Calculated properties

| crystal | space group | functional | result |
|---|---|---|---|
| Zr5Sn3 | P63/mcm, No. 193 | r2SCAN meta-GGA | Zr-projected ⟨ωph⟩ 154 cm^-1; Sn-projected ⟨ωph⟩ 141 cm^-1 |
| CaMg6VO8 | P4/mmm, No. 123 | r2SCAN+U | Ca-projected ⟨ωph⟩ 327 cm^-1; Mg-projected ⟨ωph⟩ 318 cm^-1; V-projected ⟨ωph⟩ 268 cm^-1; O-projected ⟨ωph⟩ 421 cm^-1 |
| C6H12N2S2 | P21/c | r2SCAN+rVV10 | C-projected ⟨ωph⟩ 797 cm^-1; H-projected ⟨ωph⟩ 1715 cm^-1; N-projected ⟨ωph⟩ 711 cm^-1; S-projected ⟨ωph⟩ 268 cm^-1 |
| ordered Hg0.5Zn0.5S | P-4m2, No. 115 | r2SCAN meta-GGA | Hg-projected ⟨ωph⟩ 59 cm^-1; Zn-projected ⟨ωph⟩ 142 cm^-1; S-projected ⟨ωph⟩ 255 cm^-1 |
| BaP3 | P21/c | r2SCAN+rVV10 | Ba-projected ⟨ωph⟩ 79 cm^-1; P-projected ⟨ωph⟩ 267 cm^-1 |
| Ca2ZrSnO6 | R3, No. 146 | r2SCAN meta-GGA | Ca-projected ⟨ωph⟩ 212 cm^-1; Zr-projected ⟨ωph⟩ 236 cm^-1; Sn-projected ⟨ωph⟩ 217 cm^-1; O-projected ⟨ωph⟩ 410 cm^-1 |
| Si(NH3)2F4·2NH3 | Cmce, No. 64 | r2SCAN+rVV10 | Si-projected ⟨ωph⟩ 537 cm^-1; N-projected ⟨ωph⟩ 572 cm^-1; H-projected ⟨ωph⟩ 1720 cm^-1; F-projected ⟨ωph⟩ 331 cm^-1 |
| LuCu2O4 | C2/c, No. 15 | r2SCAN meta-GGA | Lu-projected ⟨ωph⟩ 129 cm^-1; Cu-projected ⟨ωph⟩ 255 cm^-1; O-projected ⟨ωph⟩ 452 cm^-1 |
| KNaAl2O(AsO4)2 | Pnma, No. 62 | r2SCAN meta-GGA | K-projected ⟨ωph⟩ 117 cm^-1; Na-projected ⟨ωph⟩ 144 cm^-1; Al-projected ⟨ωph⟩ 420 cm^-1; As-projected ⟨ωph⟩ 337 cm^-1; O-projected ⟨ωph⟩ 487 cm^-1 |
| Nd4N2Se3 | C2/c, No. 15 | r2SCAN meta-GGA | Nd-projected ⟨ωph⟩ 122 cm^-1; N-projected ⟨ωph⟩ 451 cm^-1; Se-projected ⟨ωph⟩ 126 cm^-1 |
| BTe | R-3m, No. 166 | r2SCAN+rVV10 | B-projected ⟨ωph⟩ 566 cm^-1; Te-projected ⟨ωph⟩ 137 cm^-1 |
| HgP2 | Pna21, No. 33 | r2SCAN meta-GGA | Hg-projected ⟨ωph⟩ 63 cm^-1; P-projected ⟨ωph⟩ 301 cm^-1 |
| Pb2NdAl3O8 | Pn-3m | r2SCAN meta-GGA | Pb-projected ⟨ωph⟩ 83 cm^-1; Nd-projected ⟨ωph⟩ 129 cm^-1; Al-projected ⟨ωph⟩ 495 cm^-1; O-projected ⟨ωph⟩ 428 cm^-1 |
| BaWO4 | P21/c, No. 14 | r2SCAN meta-GGA | Ba-projected ⟨ωph⟩ 99 cm^-1; W-projected ⟨ωph⟩ 195 cm^-1; O-projected ⟨ωph⟩ 450 cm^-1 |
| PdGeSe3 | C2/m, No. 12 | r2SCAN+rVV10 | Pd-projected ⟨ωph⟩ 148 cm^-1; Ge-projected ⟨ωph⟩ 200 cm^-1; Se-projected ⟨ωph⟩ 157 cm^-1 |
| SnSiS3 | P21/c | r2SCAN+rVV10 | Sn-projected ⟨ωph⟩ 83 cm^-1; Si-projected ⟨ωph⟩ 385 cm^-1; S-projected ⟨ωph⟩ 246 cm^-1 |